First-principles data

formula & space group & system & theory & result \\
\hline
monoclinic Ba$_2$LaBiO$_6$ & C2/m & - & DFT-r2SCAN & pressure coefficient of the highest-frequency mode 7.7 cm-1/GPa; γ$_i$ of the highest-frequency mode 1.37; minimum mode Grüneisen parameter for frequencies at or above 50 cm-1 0.1; bulk modulus of elasticity 114 GPa \\
KSeO2F & P21/m & +1.6% uniaxial strain along [100] & G0W0+BSE & binding energy of the lowest zero-momentum exciton 2.666 eV; lowest bright exciton energy 4.516 eV; refractive index at λ = 589 nm from the Bethe–Salpeter equation 1.578 \\
Pd4Au2Al & P1 & - & DFT-r2SCAN & product of resistivity and electron mean free path along the least favourable axis 17.6 ×10⁻¹⁶ Ω m² \\
tetragonal Cu$_4$Au$_5$Al & P4/mmm & - & DFT-r2SCAN & Im ε$_{inter}$ at ħω = 3 eV 7.4; Im ε$_{inter}$ at ħω = 5 eV 4.8 \\
tetragonal SrZrN$_2$ & P4/nmm & - & DFT-r2SCAN & average net Bader charge per Sr atom 1.48 e; average net Bader charge per Zr atom 2.23 e; average net Bader charge per N atom -1.85 e \\
monoclinic Na$_2$Pb$_3$S$_4$ & C2/m & temperature: 300 & r²SCAN+rVV10 & r2SCAN-BTE phonon thermal conductivity at 300 K, maximised over all directions 1.27 W/m-K; lattice contribution to the thermal conductivity at 300 K (directional average, single isotope per element, r2SCAN + BTE) 1.02 W/m-K; four-phonon (4ph) share of scattering among the phonons responsible for heat transport at 300 K from the Peierls–Boltzmann equation in r2SCAN 17.0 %; phonon MFP at 50% of cumulative κ$_L$ at 300 K from the Boltzmann transport equation with r2SCAN 17.7 nm; lattice contribution to the thermal conductivity along a at 300 K (Boltzmann transport, r2SCAN functional) 0.94 W/m-K; lattice thermal cond. κ$_{latt}$ ∥ b (T = 300 K, r2SCAN, Boltzmann eq.) 1.27 W/m-K \\
tetragonal AlInAs$_2$(112) [zincblende (110)]/cubic Y$_3$Al$_5$O$_{12}$(110) heterojunction & - & - & r²SCAN+rVV10 with HSE06 band edges & valence band offset ΔE$_v$ (positive if lower in the substrate) 3.41 eV; conduction band offset ΔE$_c$ (positive if lower in the substrate) -1.44 eV \\
monoclinic GdIBr & Pm & - & r²SCAN+rVV10 shifted to the HSE06 gap & refractive index in the long-wavelength limit 2.64; high-frequency dielectric constant ε$_∞$ 6.95; index of refraction n for 589 nm light 2.36; birefringence Δn at long wavelengths 0.911; birefringence at a wavelength of 589 nm 1.476; direct absorption onset at α = 1 μm⁻¹ 1.13 eV \\
NbIBrCl2 & #71 & - & DFT-HSE06 & theoretical band-gap energy 2.0 eV \\
Ga2TaO5 & Pc & - & DFT-r2SCAN & V/N 12 Å3/atom \\
rhombohedral BiNi$_2$InO$_6$ & R3 & - & DFT-HSE06 & theoretical band-gap energy 1.5 eV \\
monoclinic Ge$_2$BiInTe$_5$ & Cm & - & DFT (LDA) & ΔH$_f$ -0.1 eV atom⁻¹ \\
hexagonal ScFe$_3$B$_2$ & P6/mmm & - & DFT-r2SCAN & real part of the dielectric constant at a wavelength of 633 nm -3.0; ε″(633 nm) 20 \\
orthorhombic HfNbCr & Imma & - & DFT-r2SCAN & 44 component of the elastic stiffness tensor in Voigt notation 49.2 GPa; 55 component of the elastic stiffness tensor in Voigt notation 40.0 GPa; 66 component of the elastic stiffness tensor in Voigt notation 58.3 GPa \\
InGe2Se & P3m1 & - & HSE06+D3 & V/N 25 Å3/atom \\
cubic LaAg$_4$Sn & F$\bar{4}$3m & - & DFT-r2SCAN & closest Ag–Ag contact distance 2.84 angstrom; d$_{NN}$(Ag–Sn) 3.33 angstrom; d$_{NN}$(La–Ag) 3.33 angstrom \\